First-principles data

Formula	Symmetry	Functional	Result
Ge3SSe2	Immm	rev-vdW-DF2	cell volume (12 atoms) 266.1 Å³
barium strontium sulfide (BaSr3S4)	P63/mmc	MACE-MPA-0 (machine-learned potential)	cell volume 470.1 Å³; number of atoms in the cell 16
LaIrGa2Si	I4mm	r2SCAN meta-GGA	cell volume 194.9 Å³; number of atoms in the cell 10
SiC	Cm	DFT (PBEsol)	cell volume 125.1 Å³; number of formula units Z 6; volume per atom 10.42 Å³
molybdenum chromium boride (MoCrB2)	Amm2	OFR2	cell volume 74.28 Å³; number of formula units Z 2
Cu2InGaS4	I-4	r2SCAN meta-GGA	cell volume 318.0 Å³; number of formula units Z 2; volume per atom 19.87 Å³
lead titanium oxide (PbTi2O6)	P-31m	r2SCAN+rVV10	cell volume (9 atoms) 101.9 Å³
Ce2CuO4	I4/mmm	DFT (PBEsol)	cell volume (14 atoms) 180.6 Å³
RbGa(SeO4)2	C2/m	r2SCAN meta-GGA	cell volume (Z = 2) 367.7 Å³
HfMoCP	P3m1	PET-OMAD-S (machine-learned potential)	cell volume (Z = 1) 53.63 Å³
V2Pt3S4Se6	P3m1	rev-vdW-DF2	cell volume (15 atoms) 297.5 Å³
intermetallic LiNiIn2	Fm-3m	r2SCAN+rVV10	cell volume 253.1 Å³; number of atoms in the cell 16